## CoSn2Y6 [Imm2]
r²SCAN results
plasma energy ħω_p: 1.10 eV
rms band velocity at the Fermi level: 1.90 ×10⁵ m/s
ρλ: 93.5 ×10⁻¹⁶ Ω m²
lowest plasma frequency ωp: 0.70 eV
maximum plasma frequency: 1.58 eV
ρλ product along the best axis: 57.5 ×10⁻¹⁶ Ω m²

## Al2Ga3V4 [C2/m]
r²SCAN results
plasma energy ħω_p: 2.20 eV
rms band velocity at the Fermi level: 3.01 ×10⁵ m/s
ρλ: 32.7 ×10⁻¹⁶ Ω m²
lowest plasma frequency ωp: 1.17 eV
maximum plasma frequency: 2.96 eV
ρλ product along the best axis: 19.2 ×10⁻¹⁶ Ω m²